Computed values

BaPBr [Cmcm]; PBE; mass per unit volume 4.36 g/cm3; decomposition energy (negative if stable) 157 meV/atom; E_coh 3.65 eV atom⁻¹; density of states at the Fermi level 0.37 per eV per atom
rhodium(III) oxide hydroxide [Pmn2_1]; r2SCAN; mass per unit volume 6.85 g/cm3; decomposition energy (negative if stable) -70 meV/atom
L21 TiCo2Ge; r2SCAN; mass per unit volume 8.10 g/cm3; E_coh 5.01 eV atom⁻¹; density of states at the Fermi level 0.199 per eV per atom
ThPbF6 [P-6m2]; r2SCAN; mass per unit volume 8.09 g/cm3; decomposition energy (negative if stable) 41 meV/atom; E_coh 5.44 eV atom⁻¹